DFT results

Q: What does a dielectric-dependent hybrid+SOC give for the β-Al0.5In0.25Ga1.25O3/β-Al1.25In0.5Ga0.25O3 interface, strained to β-Al1.25In0.5Ga0.25O3 (−201) (remark: this method failed a lab check: barrier for holes)?
A: The valence band offset of β-Al0.5In0.25Ga1.25O3 with respect to β-Al1.25In0.5Ga0.25O3 is 0.0720 eV.

Task: estimate the HSE06+SOC result for the GaSb0.4375As0.5625/Al0.4375Ga0.5625P0.5625Sb0.4375 interface, strained to InP (001).
Answer: valence band offset of GaSb0.4375As0.5625 with respect to Al0.4375Ga0.5625P0.5625Sb0.4375 0.282 eV, calculated energy gap of GaSb0.4375As0.5625 0.690 eV and calculated energy gap of Al0.4375Ga0.5625P0.5625Sb0.4375 1.205 eV

Q: What does a dielectric-dependent hybrid+SOC give for the NaNbO3/NaSbO3 interface, strained to SrTiO3 (001)?
A: The valence band offset of NaNbO3 with respect to NaSbO3 is 0.585 eV, the calculated energy gap of NaNbO3 is 3.48 eV and the calculated energy gap of NaSbO3 is 3.31 eV.

Q: What does HSE06+SOC give for AlAs/ZnSe on GaAs(110)?
A: The valence band offset of AlAs with respect to ZnSe is 0.528 eV, the calculated energy gap of AlAs is 1.969 eV and the calculated energy gap of ZnSe is 2.318 eV.
When the interface of ZnSe with AlAs is measured, the valence band offset is 0.4 eV (AlAs's edge is the higher).

Task: estimate the a dielectric-dependent hybrid+SOC result for the β-Ga1.5Al0.5O3/β-AlGa0.5In0.5O3 interface, strained to β-AlGa0.5In0.5O3 (010) (remark: this method failed a lab check: barrier for holes).
Answer: valence band offset of β-Ga1.5Al0.5O3 with respect to β-AlGa0.5In0.5O3 0.174 eV

Q: What does HSE06+SOC give for the MgS/Ga0.9375Al0.0625As interface, strained to Ge (110)?
A: The valence band offset of MgS with respect to Ga0.9375Al0.0625As is -2.681 eV, the calculated energy gap of MgS is 4.534 eV and the calculated energy gap of Ga0.9375Al0.0625As is 1.378 eV.

Task: estimate the a dielectric-dependent hybrid+SOC result for the AgNbO3/KNb0.25Ta0.75O3 interface, strained to KTaO3 (001).
Answer: valence band offset of AgNbO3 with respect to KNb0.25Ta0.75O3 0.812 eV, calculated energy gap of AgNbO3 2.241 eV and calculated energy gap of KNb0.25Ta0.75O3 3.451 eV

Q: What does a dielectric-dependent hybrid+SOC give for the La0.5Y0.5Sc0.75Lu0.25O3/PbZrO3 interface, strained to La0.5Y0.5Sc0.75Lu0.25O3 (001)?
A: The valence band offset of La0.5Y0.5Sc0.75Lu0.25O3 with respect to PbZrO3 is -0.540 eV, the calculated energy gap of La0.5Y0.5Sc0.75Lu0.25O3 is 6.160 eV and the calculated energy gap of PbZrO3 is 3.347 eV.

Q: What does HSE06+SOC give for the Al0.3125In0.6875P/Zn0.8125Mg0.1875S0.1875Se0.8125 interface, strained to Ge (110)?
A: The valence band offset of Al0.3125In0.6875P with respect to Zn0.8125Mg0.1875S0.1875Se0.8125 is 0.698 eV, the calculated energy gap of Al0.3125In0.6875P is 2.00 eV and the calculated energy gap of Zn0.8125Mg0.1875S0.1875Se0.8125 is 2.61 eV.

Task: estimate the a dielectric-dependent hybrid+SOC result for the β-Ga2O3/β-Al0.25In0.5Ga1.25O3 interface, strained to β-Al0.25In0.25Ga1.5O3 (010) (remark: this method failed a lab check: barrier for holes).
Answer: valence band offset of β-Ga2O3 with respect to β-Al0.25In0.5Ga1.25O3 -0.110 eV

Q: What does HSE06+SOC give for In0.875Al0.125As0.3125Sb0.6875/Cd0.3125Mg0.6875S0.125Te0.875 on MgS0.1875Te0.8125(110)?
A: The valence band offset of In0.875Al0.125As0.3125Sb0.6875 with respect to Cd0.3125Mg0.6875S0.125Te0.875 is 1.110 eV, the calculated energy gap of In0.875Al0.125As0.3125Sb0.6875 is 0.199 eV and the calculated energy gap of Cd0.3125Mg0.6875S0.125Te0.875 is 2.292 eV.

Task: estimate the a dielectric-dependent hybrid+SOC result for the PbSnO3/SrSn0.25Hf0.75O3 interface, strained to Ba0.5Pb0.5SnO3 (001).
Answer: valence band offset of PbSnO3 with respect to SrSn0.25Hf0.75O3 1.04 eV, calculated energy gap of PbSnO3 3.04 eV and calculated energy gap of SrSn0.25Hf0.75O3 6.57 eV

Task: estimate the a dielectric-dependent hybrid+SOC result for the PbTi0.5Hf0.5O3/BaSnO3 interface, strained to NdScO3 (001).
Answer: valence band offset of PbTi0.5Hf0.5O3 with respect to BaSnO3 1.476 eV, calculated energy gap of PbTi0.5Hf0.5O3 3.284 eV and calculated energy gap of BaSnO3 3.632 eV

Task: estimate the a dielectric-dependent hybrid+SOC result for the β-Ga1.5Al0.5O3/β-Al0.5In0.25Ga1.25O3 interface, strained to β-Al0.5In0.25Ga1.25O3 (010) (remark: this method failed a lab check: barrier for holes).
Answer: valence band offset of β-Ga1.5Al0.5O3 with respect to β-Al0.5In0.25Ga1.25O3 -0.031 eV

Q: What does a dielectric-dependent hybrid+SOC give for the PbSnO3/CaSnO3 interface, strained to KTaO3 (001)?
A: The valence band offset of PbSnO3 with respect to CaSnO3 is 1.17 eV, the calculated energy gap of PbSnO3 is 3.18 eV and the calculated energy gap of CaSnO3 is 4.83 eV.

Q: What does HSE06+SOC give for MgS0.4375Te0.5625/AlAs0.0625Sb0.9375 on InAs(110)?
A: The valence band offset of MgS0.4375Te0.5625 with respect to AlAs0.0625Sb0.9375 is -1.513 eV, the calculated energy gap of MgS0.4375Te0.5625 is 2.823 eV and the calculated energy gap of AlAs0.0625Sb0.9375 is 1.426 eV.

Q: What does a dielectric-dependent hybrid+SOC give for the β-Ga2O3/β-Al0.75In0.5Ga0.75O3 interface, strained to β-Ga2O3 (−201) (remark: this method failed a lab check: barrier for holes)?
A: The valence band offset of β-Ga2O3 with respect to β-Al0.75In0.5Ga0.75O3 is -0.261 eV.

Task: estimate the a dielectric-dependent hybrid+SOC result for the KTaO3/CaSn0.5Hf0.5O3 interface, strained to CaSn0.5Hf0.5O3 (001).
Answer: valence band offset of KTaO3 with respect to CaSn0.5Hf0.5O3 0.495 eV, calculated energy gap of KTaO3 3.789 eV and calculated energy gap of CaSn0.5Hf0.5O3 6.857 eV

Task: estimate the a dielectric-dependent hybrid+SOC result for the β-Ga1.75Al0.25O3/β-Ga0.5Al1.5O3 interface, strained to β-AlGaO3 (010) (remark: this method failed a lab check: barrier for holes).
Answer: valence band offset of β-Ga1.75Al0.25O3 with respect to β-Ga0.5Al1.5O3 0.173 eV

Task: estimate the a dielectric-dependent hybrid+SOC result for the β-In0.25Al0.75GaO3/β-Ga2O3 interface, strained to β-AlGaO3 (010) (remark: this method failed a lab check: barrier for holes).
Answer: valence band offset of β-In0.25Al0.75GaO3 with respect to β-Ga2O3 0.0838 eV

Task: estimate the a dielectric-dependent hybrid+SOC result for the β-In0.25Al0.75GaO3/β-Ga1.25Al0.75O3 interface, strained to β-In0.25Al0.75GaO3 (010) (remark: this method failed a lab check: barrier for holes).
Answer: valence band offset of β-In0.25Al0.75GaO3 with respect to β-Ga1.25Al0.75O3 -0.008 eV

Q: What does a dielectric-dependent hybrid+SOC give for the Pb0.5Ba0.5TiO3/BaSnO3 interface, strained to PrScO3 (001)?
A: The valence band offset of Pb0.5Ba0.5TiO3 with respect to BaSnO3 is 1.304 eV, the calculated energy gap of Pb0.5Ba0.5TiO3 is 2.631 eV and the calculated energy gap of BaSnO3 is 3.555 eV.

Task: estimate the a dielectric-dependent hybrid+SOC result for the Sr0.5Pb0.5Zr0.75Ti0.25O3/BaHf0.75Zr0.25O3 interface, strained to BaHf0.75Zr0.25O3 (001).
Answer: valence band offset of Sr0.5Pb0.5Zr0.75Ti0.25O3 with respect to BaHf0.75Zr0.25O3 1.057 eV, calculated energy gap of Sr0.5Pb0.5Zr0.75Ti0.25O3 3.444 eV and calculated energy gap of BaHf0.75Zr0.25O3 5.509 eV

Q: What does a dielectric-dependent hybrid+SOC give for KTaO3/CaHfO3 on KTaO3(001)?
A: The valence band offset of KTaO3 with respect to CaHfO3 is 0.260 eV, the calculated energy gap of KTaO3 is 3.775 eV and the calculated energy gap of CaHfO3 is 6.695 eV.